DFT results

We ran r2SCAN meta-GGA on Ir2PdSi2(100) surface in P4/mbm (14.0 Å slab) and found that its work function is 5.06 eV.
We ran HSE06+SOC on hole transport in In4GeS3 in I4/mmm and found that its Seebeck coefficient at 600 K (doping 1e+18 per cm³) is -5 μV/K, its Seebeck coefficient at 600 K (doping 1e+19 per cm³) is -5 μV/K, its Seebeck coefficient at 600 K (doping 1e+20 per cm³) is -5 μV/K and its Seebeck coefficient at 600 K (doping 1e+21 per cm³) is -7 μV/K.
We ran HSE06 hybrid DFT on YAlSe3 in Pm and found that its theoretical least direct gap is 2.41 eV and its theoretical band gap with spin-orbit coupling is 2.31 eV.
When ScCuAs2 in I4/mmm is calculated with r2SCAN meta-GGA, the states at the Fermi level is 0.19 per eV per atom.
We ran r2SCAN meta-GGA on Zr2CoH5 in P4/ncc and found that its magnetic moment is 0.16 μB per atom.
We ran r2SCAN meta-GGA on ThSF2 in Pmmn and found that its energy above hull is 0.0 meV/atom, its cohesive energy is 6.33 eV/atom, its density is 7.71 g/cm³ and its formation energy with spin-orbit coupling is -3.664 eV/atom.
When a Sb(0001) [R-3m]/TiAl3(001) [I4/mmm] stack is calculated with r²SCAN+rVV10, the work of separation is 1.67 J/m², the shortest distance across is 2.73 Å and the contact potential is 0.05 eV.
When the (110) surface of HfS in I41md (8.3 Å film) is calculated with HISS, the surface ionization energy is 2.85 eV.
We ran r2SCAN meta-GGA on Bi5Ir2O12 in C2/m and found that its magnetic moment is 0.00 μB per atom.
When AgHgF4 in I4/mcm is calculated with r2SCAN meta-GGA, the sizes of spin moments (with spin-orbit coupling, Ag) is 0.56 μB.
When PbTiO3(100) [P4mm] on AgCuS(010) [Cmcm] is calculated with r²SCAN+rVV10 with HSE06 band edges, the valence offset (film less substrate) is 0.195 eV and the conduction offset (film less substrate) is 1.92 eV.
We ran HSE06+D3(BJ) on AuSeH in P-1 and found that its lowest optical phonon at the zone centre (negative if imaginary) is -35.58 cm⁻¹.
When Zn2MnF6 in R3 is calculated with r²SCAN+U shifted to the HSE06 gap, the refractive index at 589 nm (across c) is 1.50 and the refractive index at 589 nm (along c) is 1.49.
We ran r²SCAN with HSE06 band edges on Cl replacing O (Cl_O) in Bi12SnO20 in I23 (Wyckoff position 8c at (0.19, 0.19, 0.19), growth conditions giving the defect its lowest formation energy) and found that its formation energy with Fermi level in mid gap is 0.95 eV.
We ran r²SCAN+rVV10 on BaNi in R-3m and found that its plasma frequency is 2.20 eV, its rms Fermi velocity is 2.94 ×10⁵ m/s, its resistivity times mean free path is 34.1 ×10⁻¹⁶ Ω m², its lowest plasma frequency is 1.67 eV, its highest plasma frequency is 2.42 eV and its resistivity times mean free path along best axis is 27.5 ×10⁻¹⁶ Ω m².
We ran HSE06+SOC on electrons in Ca2Zn2P3 in C2/m and found that its highest power factor over relaxation time (300 K) is 10 ×10¹⁰ W/(m K² s), its highest power factor over relaxation time (600 K) is 20 ×10¹⁰ W/(m K² s) and its highest power factor over relaxation time (900 K) is 27 ×10¹⁰ W/(m K² s).
When the complex formed by Si replacing B and a N-site vacancy (Si_B–V_N) in c-boron nitride is calculated with HSE06 hybrid DFT, the net spin moment (charge +2) is 0 μB, the net spin moment (charge +1) is 1 μB, the net spin moment (charge 0) is 2 μB, the net spin moment (charge -1) is 1 μB and the net spin moment (charge -2) is 0 μB.
When Cu3TaS3Te in R3m ([0001], [1-100] shear strain component = +2.25%) is calculated with PET-MAD-S 1.6 (machine-learned potential), the energy relative to the unstrained cell is 1.067 meV/atom and the shear stress is 0.700 GPa.
We ran r2SCAN meta-GGA on Ba2HfNbN4 in P4mm and found that its states at the Fermi level per eV per atom of its element (Ba 5d) is 1.09, its states at the Fermi level per eV per atom of its element (Hf 5d) is 0.29, its states at the Fermi level per eV per atom of its element (Nb 4d) is 0.90 and its states at the Fermi level per eV per atom of its element (N 2p) is 0.082.
When NaAgPdF6 in P-31c is calculated with r²SCAN shifted to the HSE06 gap, the refractive index at 589 nm (across c) is 2.73 and the refractive index at 589 nm (along c) is 2.88.
When KAu(N3)4 in C2/c is calculated with r2SCAN meta-GGA, the nearest neighbours (N–N) is 1.14 Å, the nearest neighbours (Au–N) is 2.04 Å and the nearest neighbours (K–N) is 2.88 Å.
When electrons as charge carriers in Bi2Sb2Te3Se3 in R3m is calculated with HSE06+SOC, the Seebeck coefficient at 600 K (doping 1e+20 per cm³) is -79 μV/K.
We ran HSE06 hybrid DFT on a random mixed crystal of ScNb0.5Ta0.5O4 in P2/c and found that its theoretical band gap with spin-orbit coupling is 5.29 eV and its theoretical gap bowing is 0.80 eV.
When electrons as charge carriers in Ba2GaSbO in P21/m is calculated with HSE06+SOC, the Seebeck coefficient at 900 K (doping 1e+18 per cm³) is -184 μV/K, the Seebeck coefficient at 900 K (doping 1e+19 per cm³) is -284 μV/K, the Seebeck coefficient at 900 K (doping 1e+20 per cm³) is -154 μV/K and the Seebeck coefficient at 900 K (doping 1e+21 per cm³) is -96 μV/K.
We ran r2SCAN meta-GGA on non-crystalline Al20Ni64P16 (remark: a learned potential made the glass) and found that its harmonic heat capacity (100 K) is 0.254 J/(g K), its harmonic heat capacity (150 K) is 0.354 J/(g K), its harmonic heat capacity (200 K) is 0.411 J/(g K), its harmonic heat capacity (250 K) is 0.444 J/(g K), its harmonic heat capacity (300 K) is 0.465 J/(g K) and its harmonic heat capacity (400 K) is 0.488 J/(g K).
We ran r²SCAN+rVV10 on a Si(111) [Fd-3m]/RbCl(100) [Fm-3m] stack and found that its shortest distance across is 2.22 Å.
When YHfRh2(100) surface in P4/mmm (terminated by YHf over 2 Rh) is calculated with r2SCAN meta-GGA, the work function is 3.77 eV.
We ran r2SCAN meta-GGA on LiAlSi4O10 petalite and found that its static dielectric constant is 4.3.
When HfZr3Ti2N6 in P-3m1 is calculated with DFT (PBEsol), the elastic constant C33 is 454.5 GPa, the elastic constant C44 is 211.0 GPa, the Poisson's ratio (Hill average) is 0.241, the longitudinal speed of sound in a polycrystal is 7.931 km/s, the transverse speed of sound in a polycrystal is 4.630 km/s and the elastic Debye temperature is 689.3 K.
When Ba8Pd3As in R-3m is calculated with r²SCAN+rVV10, the elastic constant (C11) is 28.1 GPa, the elastic constant (C12) is 12.9 GPa, the elastic constant (C13) is 8.2 GPa, the elastic constant (C33) is 17.5 GPa, the elastic constant (C44) is 4.0 GPa and the elastic constant (C14) is 1.5 GPa.
We ran r2SCAN meta-GGA on CsZn4(BO3)3 in P2/c and found that its electron mass (at 10° from [101]) is 0.51 m_e and its electron mass (across that direction) is 0.45 m_e.
When HgInPTe in R3m ((10-10) biaxial strain, ε = -1.5%) is calculated with SCAN+rVV10, the density of states within about 0.2 eV of the Fermi level is 0.028 states/eV per atom.